When the interface of InP with CdS0.625Se0.375 on InP(110) is calculated with HSE06+SOC, the hole barrier from the first layer into the second is 0.598 eV, the calculated first layer's gap is 1.384 eV and the calculated second layer's gap is 1.755 eV. When LiEr3Ir2 (P-3m1) is calculated with r2SCAN meta-GGA, the shear modulus is 47 GPa and the Young's modulus is 122 GPa. We ran r2SCAN meta-GGA on MnRuIrGa (F-43m) and found that its elastic constant (C11) is 351 GPa, its elastic constant (C12) is 173 GPa and its elastic constant (C44) is 153 GPa. When the VNi3/c-BN(110) interface is calculated with r2SCAN meta-GGA, the interface energy is 3.86 J/m². We ran r2SCAN meta-GGA on Sr6Bi2O11 (P1) (remark: signs depend on the cell's orientation) and found that its second-harmonic coefficient (d23) is -2.33 pm/V, its second-harmonic coefficient (d13) is -1.79 pm/V, its second-harmonic coefficient (d14) is 1.49 pm/V, its second-harmonic coefficient (d11) is 1.47 pm/V, its second-harmonic coefficient (d12) is -1.03 pm/V and its second-harmonic coefficient (d22) is 0.55 pm/V. When Al4B6O15 (R3) (temp. 300 K) is calculated with r2SCAN meta-GGA, the median speed (heat carriers along the best direction) is 4.1 km/s and the median lifetime (heat carriers along the best direction) is 12 ps. We ran r2SCAN meta-GGA on Mo2PdPt3 (Pmm2) and found that its states at Fermi level with spin-orbit coupling is 0.62 per eV per atom. We ran DFT (PBEsol) on GaAuTe2 (R-3m) (on the lattice of ScAuTe2) and found that its calculated band gap is 0.00 eV. We ran r2SCAN meta-GGA on Cd4BeS5 (I-4) and found that its electron Frohlich coupling is 0.625, its electron polaron binding is 24 meV, its electron polaron mass is 0.22 m_e, its hole Frohlich coupling is 1.37, its hole polaron binding is 54 meV and its hole polaron mass is 1.2 m_e. We ran r2SCAN+rVV10 with HSE06 band edges on monolayer HfS2 supported on Ag(100) (remark: this method failed a lab check: a barrier's change between two contacts, against spectra) and found that its electron barrier is 0.252 eV and its hole barrier is 1.801 eV. We ran r2SCAN+SOC on CaTiGeO5 (C2/c) and found that its valence spin splitting is 0.00 meV, its valence spin splitting coefficient α is 0.00 eV Å, its conduction spin splitting is 0.00 meV and its conduction spin splitting coefficient α is 0.00 eV Å. When MoCo5PtAl (Amm2) is calculated with SOGGA, the density of states within about 0.2 eV of the Fermi level is 1.198 states/eV per atom, the spin polarisation near the Fermi level is -32.57 % and the largest spin moment on one atom is 0.835 μB.